When Ti3AuCN (P-3m1, #164) is calculated with r²SCAN, the colour CIELAB (L*) is 78, the colour CIELAB (a*) is 0.00, the colour CIELAB (b*) is 2 and the colour CIELAB (C*) is 2. When AgZn2GaTe4 (Cm, #8) is calculated with HSE06, the least vertical distance from the electrons' band to the next, near its edge, in HSE06, up to 5 eV is 0.98 eV. When a cadmium monovacancy (V_Cd) in ordered Cd0.5Zn0.5Se (R3m, #160) (in the growth environment that most promotes this defect) is calculated with r2SCAN+rVV10 with HSE06 band edges (remark: further charges may be stable), the formation energy with Fermi level at valence band top (charge +2) is 1.71 eV, the formation energy with Fermi level at valence band top (charge 0) is 2.01 eV, the formation energy with Fermi level at valence band top (charge -1) is 2.09 eV and the formation energy with Fermi level at valence band top (charge -2) is 3.00 eV. We ran r²SCAN on CrNb3Se6 (P6_322, #182) and found that its bulk modulus is 72 GPa. When RbKSn2Bi2 (P3m1) is calculated with HSE06, the computed gap between filled and empty levels is 0.167 eV. We ran r²SCAN on MgAu3 (Cmcm) and found that its permittivity at 633 nm (ε1) is -20 and its permittivity at 633 nm (ε2) is 8.5. When an oxygen monovacancy (V_O) in ScAlTeO6 (P-31c, #163) is calculated with DD-RSH-CAM (remark: further charges may be stable), the transition level above valence band (+2/+1) is 3.22 eV, the transition level below conduction band (+2/+1) is 3.93 eV, the transition level above valence band (+1/0) is 3.38 eV and the transition level below conduction band (+1/0) is 3.77 eV. When SrYCuTe3 (P2_1/m, #11) is calculated with r2SCAN+rVV10, the computed least direct gap with spin-orbit coupling is 0.49 eV. We ran PET-MAD-S 1.6 (machine-learned potential) on WMo2Al8 (C2/m, #12) and found that its volume is 15 Å³ per atom. When CaSbO2At (Cmcm, #63) is calculated with r2SCAN shifted to the HSE06 gap + SOC, the onset of direct absorption at 1 per μm is 2.92 eV, the computed onset above band gap is 0.26 eV, the onset of direct absorption at 10 per μm is 3.44 eV, the direct absorption at 589 nm is 0.00 per μm and the efficiency of an ideal solar cell 0.5 μm thick by direct absorption is 5.0 %. When ordered InSe0.75S0.25 (P6_3mc, #186) is calculated with r2SCAN+rVV10, the field gradient Vzz (S) is -6.52 ×10²¹ V/m², the field gradient's asymmetry (S) is 0.00, the quadrupole coupling size (S) is 10.9 MHz and the highest NQR line (S) is 5.47 MHz. When Rh3InSnS2 (R-3m, #166) is calculated with HSE06, the computed least direct gap is 0.43 eV, the computed band gap with spin-orbit coupling is 0.23 eV and the computed least direct gap with spin-orbit coupling is 0.29 eV. When Rb2MnCl4 (I4/mmm, #139) is calculated with r2SCAN+U+rVV10, the net moment is 0.0 μB per atom. We ran r²SCAN on Fe2N (P-1) and found that its elastic constant (C11) is 269 GPa, its elastic constant (C12) is 117 GPa, its elastic constant (C13) is 125 GPa, its elastic constant (C22) is 260 GPa, its elastic constant (C23) is 118 GPa and its elastic constant (C33) is 281 GPa. When Cu4Hf7S16 (R3m, #160) is calculated with r2SCAN shifted to the HSE06 gap, the refractive index at 589 nm (across c) is 3.43 and the refractive index at 589 nm (along c) is 3.40. When Hf4PtN2 (Cmcm, #63) is calculated with r²SCAN, the mean interband ε2 from 800 to 2500 nm is 32. We ran r2SCAN+rVV10 on Ba2MgZrS5 (Cmc21) and found that its energy above hull is 39 meV/atom, its cohesive energy is 5.16 eV/atom and its density is 4.02 g/cm³. We ran PBEsol+DMFT on Ti2SiMoC4 (P3m1, #156) and found that its largest lasting moment of a d shell in the paramagnet is 0.224 μB, its largest instantaneous moment of a d shell is 1.758 μB and its mass enhancement of the quasiparticles is 1.114. When an arsenic monovacancy (V_As) in CuAu-ordered Ga0.5Al0.5As (P-4m2, #115) is calculated with r2SCAN with HSE06 band edges (remark: further charges may be stable), the transition level above valence band (-1/-2) is 1.43 eV, the transition level below conduction band (-1/-2) is 0.41 eV, the transition level above valence band (-2/-3) is 1.73 eV and the transition level below conduction band (-2/-3) is 0.12 eV. When Zr2NiSb (P21/m) is calculated with r²SCAN, the nearest neighbours (Ni–Sb) is 2.58 Å and the nearest neighbours (Zr–Ni) is 2.71 Å. We ran r2SCAN+U on CoTeO4 (P2_1/c, #14) (temp. 600 K) and found that its cubic forces at classical thermal displacements percent of harmonic is 19, its four phonon percent of heat carrying phonons scattering is 8 and its tunnelling percent of conductivity is 5. We ran r2SCAN+rVV10 on PH4Br (P4/nmm, #129) and found that its bulk modulus is 21 GPa. When TaRu3 (P6_3/mmc, #194) is calculated with r²SCAN, the plasma frequency is 5.06 eV, the rms Fermi velocity is 3.28 ×10⁵ m/s, the resistivity times mean free path is 7.40 ×10⁻¹⁶ Ω m², the lowest plasma frequency is 4.35 eV, the highest plasma frequency is 6.24 eV and the resistivity times mean free path along best axis is 4.68 ×10⁻¹⁶ Ω m². We ran Boltzmann equation in PET-MAD, on a structure that the potential relaxed and DFT didn't on AlGeP (P3m1) (temperature: 300) and found that its mean lattice thermal conductivity at 300 K by the Boltzmann equation in a learned potential is 40.62 W/(m K), its lattice thermal conductivity in its best direction at 300 K by the Boltzmann equation in a learned potential is 48.25 W/(m K), its lattice thermal conductivity in its worst direction at 300 K by the Boltzmann equation in a learned potential is 25.38 W/(m K), its ratio of the best direction's lattice thermal conductivity to the worst's at 300 K by the Boltzmann equation in a learned potential is 1.90, its mean lattice thermal conductivity with one isotope of each element at 300 K by the Boltzmann equation in a learned potential is 43.57 W/(m K) and its mean width of the phonons, as a share of their frequency, at 300 K by the Boltzmann equation in a learned potential is 0.38 %.